1. C$_5$H$_6$N$_4$O$_4$ (space group P2$_1$/c, monoclinic): r²SCAN+rVV10 n(N 2p) per atom summed over filled states 2.5, nitrogen 2p band centre (filled states only, valence band top at zero) -5.37 eV
2. AlAgGeS$_4$ (space group I$\bar{4}$, tetragonal), -2% [001] uniaxial strain: DFT-PBEsol cell volume per atom 21.9 Å³/atom
3. NiAs-type TiSb (space group P6$_3$/mmc, hexagonal): r²SCAN, harmonic r2SCAN frequency of the lowest optical mode at Γ (negative values denote imaginary frequencies) 140 cm⁻¹, highest Γ-point phonon frequency without LO-TO splitting (r2SCAN) 243 cm⁻¹, r2SCAN minimum phonon frequency ω$_{min}$ over cell-doubling modes (< 0 if imaginary) 50 cm⁻¹, softest unstable phonon frequency calculated with the r2SCAN functional (negative, or 0 if there is none) 0 cm⁻¹, highest r2SCAN phonon frequency 248 cm⁻¹, mean vibrational frequency from the r²SCAN functional 165 cm⁻¹
4. Cu$_3$Ag$_2$Ta (space group P4mm, tetragonal): DFT-r2SCAN (remark: without LO-TO splitting) maximum zone-center phonon frequency (no LO-TO splitting) 219 cm⁻¹
5. Zr2SnSb3 (space group P-4m2): DFT-r2SCAN mass per unit volume 7.61 g/cm^3, formation energy with respect to competing phases 28 meV per atom, cohesive energy per atom 4.29 eV per atom, density of states at the Fermi level 0.33 per eV per atom
6. Zr2NbMo3 (space group R-3m): DFT-r2SCAN cell volume per atom 18.7 Å³/atom
7. CdTe(110) contacted by Er$_3$Si$_5$: r²SCAN with HSE06 band edges (remark: this method failed a lab check: a barrier's change between two contacts on one III–V crystal; this method failed a lab check: a barrier's change between two nitrides or other such compounds on Si or Ge; 4f levels left out) electron barrier height 0.04 eV, hole barrier height 1.21 eV
8. InPd$_4$MgSc$_2$ (space group P4/mmm, tetragonal): DFT-r2SCAN n(Sc 3d) per atom summed over filled states 1.7, occupied Sc 3d band center relative to the Fermi level -2.55 eV, n(Pd 4d) per atom summed over filled states 9.4, occupied Pd 4d band center relative to the Fermi level -3.41 eV, n(In 5s) per atom summed over filled states 1.2, occupied In 5s band center relative to the Fermi level -6.23 eV
9. SnCuPd$_4$ (space group C2/m, monoclinic): DFT-r2SCAN cell volume per atom 15.2 Å³/atom
10. PdNF (space group P$\bar{1}$, triclinic): r²SCAN+rVV10 cell volume per atom 13.6 Å³/atom
11. Al$_6$Ge$_5$ (space group R$\bar{3}$c, rhombohedral): DFT-r2SCAN n(Al 3p) per atom summed over filled states 1.8, aluminum 3p band centre (filled states only, valence band top at zero) -4.48 eV, n(Ge 4s) per atom summed over filled states 1.3, germanium 4s band centre (filled states only, valence band top at zero) -8.60 eV, n(Ge 4p) per atom summed over filled states 3.0, germanium 4p band centre (filled states only, valence band top at zero) -2.95 eV
12. film of Cs$_2$O(0001) on BaSnO$_3$(100), lattice match 2: r²SCAN+rVV10 work of interfacial separation 0.638 J m-2, shortest nearest-neighbor distance across the interface 3.14 angstrom, interfacial dipole -2.41 eV
13. MgSrH$_4$ (space group Cmc2$_1$, orthorhombic), conduction electrons: HSE06 + SOC Seebeck coefficient α for a doping density of 1e+18/cm³ at 600 K -664 μV/K, Seebeck coefficient α for a doping density of 1e+19/cm³ at 600 K -466 μV/K, Seebeck coefficient α for a doping density of 1e+20/cm³ at 600 K -275 μV/K, Seebeck coefficient α for a doping density of 1e+21/cm³ at 600 K -115 μV/K
14. Fe$_5$VTa$_2$B$_2$ (space group P4/mbm, tetragonal): DFT-r2SCAN n(B 2p) per atom summed over filled states 2.7, occupied B 2p band center relative to the Fermi level -4.45 eV
15. AlFe$_2$(110) slab (space group I4$_1$/amd, tetragonal), 6.3 Å thick film: MEAM (force field) surface energy γ 2.02 J m-2
16. CaMnGeO4 (space group Pnma): r²SCAN+U formation energy from the elements -2.46 eV per atom